## monoclinic TmPaS4 (P2/m)
r2SCAN+rVV10 shifted to the HSE06 gap results
refractive index at long wavelengths: 2.45
electronic permittivity: 5.99
refractive index at 589 nm: 2.64
birefringence at long wavelengths: 0.291
birefringence at 589 nm: 0.352
onset of direct absorption at 1 per μm: 2.73 eV

## Ca3CoAl4O10 (Pca21)
r2SCAN+U shifted to the HSE06 gap results
refractive index at long wavelengths: 1.70
electronic permittivity: 2.89
refractive index at 589 nm: 1.72
birefringence at long wavelengths: 0.009
birefringence at 589 nm: 0.009
Abbe number: 46

## trigonal Cm2GeBr2 (P-3m1)
r2SCAN+rVV10 shifted to the HSE06 gap results
refractive index at long wavelengths: 3.51
electronic permittivity: 12.3
refractive index at 589 nm: 2.47
birefringence at long wavelengths: 1.110
birefringence at 589 nm: 1.350
onset of direct absorption at 1 per μm: 0.71 eV

## trigonal LiCdRuF6 (P-31c)
r2SCAN shifted to the HSE06 gap results
refractive index at long wavelengths: 1.60
electronic permittivity: 2.56
refractive index at 589 nm: 1.62
birefringence at long wavelengths: 0.025
birefringence at 589 nm: 0.025
Abbe number: 39

## cubic Na6PdF8 (Fm-3m)
r2SCAN shifted to the HSE06 gap results
refractive index at long wavelengths: 1.41
electronic permittivity: 1.98
refractive index at 589 nm: 1.42
Abbe number: 54
onset of direct absorption at 1 per μm: 4.12 eV
calculated onset above band gap: 0.12 eV

## monoclinic NaLi2Rh3O6 (C2/m)
r2SCAN shifted to the HSE06 gap results
refractive index at long wavelengths: 2.35
electronic permittivity: 5.52
refractive index at 589 nm: 2.46
birefringence at long wavelengths: 0.309
birefringence at 589 nm: 0.359
Abbe number: 15

## tetragonal Zr2RuPtSb2 (I-42d)
r2SCAN shifted to the HSE06 gap results
refractive index at long wavelengths: 3.89
electronic permittivity: 15.2
refractive index at 589 nm: 4.96
birefringence at long wavelengths: 0.001
birefringence at 589 nm: 0.017
onset of direct absorption at 1 per μm: 2.16 eV

## tetragonal SrTe2 (I4/mcm)
r2SCAN+rVV10 shifted to the HSE06 gap results
refractive index at long wavelengths: 2.85
electronic permittivity: 8.13
refractive index at 589 nm: 3.64
birefringence at long wavelengths: 0.699
birefringence at 589 nm: 1.433
onset of direct absorption at 1 per μm: 2.09 eV

## monoclinic C10H10N2O3 (P21)
r2SCAN+rVV10 shifted to the HSE06 gap results
refractive index at long wavelengths: 1.73
electronic permittivity: 3.01
refractive index at 589 nm: 1.78
birefringence at long wavelengths: 0.222
birefringence at 589 nm: 0.254
Abbe number: 24

## triclinic C16H28Cl6MnN4 (P-1)
r2SCAN+rVV10 shifted to the HSE06 gap results
refractive index at long wavelengths: 1.71
electronic permittivity: 2.91
refractive index at 589 nm: 1.73
birefringence at long wavelengths: 0.166
birefringence at 589 nm: 0.182
Abbe number: 37

## orthorhombic NaSrMg2F7 (Imma)
r2SCAN shifted to the HSE06 gap results
refractive index at long wavelengths: 1.39
electronic permittivity: 1.93
refractive index at 589 nm: 1.40
birefringence at long wavelengths: 0.002
birefringence at 589 nm: 0.002
Abbe number: 110

## cubic Cs2TlGaF6 (Fm-3m)
r2SCAN shifted to the HSE06 gap results
refractive index at long wavelengths: 1.62
electronic permittivity: 2.62
refractive index at 589 nm: 1.64
Abbe number: 47
onset of direct absorption at 1 per μm: 6.63 eV
calculated onset above band gap: 0.47 eV

## triclinic C8H8Cl2CuNO2 (P-1)
r2SCAN+rVV10 shifted to the HSE06 gap results
refractive index at long wavelengths: 1.86
electronic permittivity: 3.45
refractive index at 589 nm: 1.95
birefringence at long wavelengths: 0.298
birefringence at 589 nm: 0.368
Abbe number: 10

## orthorhombic Na4LiCuF8 (Cmmm)
r2SCAN shifted to the HSE06 gap results
refractive index at long wavelengths: 1.40
electronic permittivity: 1.97
refractive index at 589 nm: 1.42
birefringence at long wavelengths: 0.023
birefringence at 589 nm: 0.028
Abbe number: 29

## monoclinic HgPuCl6 (C2/m)
r2SCAN+rVV10 shifted to the HSE06 gap results
refractive index at long wavelengths: 2.00
electronic permittivity: 4.02
refractive index at 589 nm: 2.16
birefringence at long wavelengths: 0.141
birefringence at 589 nm: 0.279
onset of direct absorption at 1 per μm: 2.25 eV

## Rb2PbCoO4 (I-4)
r2SCAN+U shifted to the HSE06 gap results
refractive index at long wavelengths: 2.12
electronic permittivity: 4.51
refractive index at 589 nm: 2.43
birefringence at long wavelengths: 0.037
birefringence at 589 nm: 0.423
onset of direct absorption at 1 per μm: 1.41 eV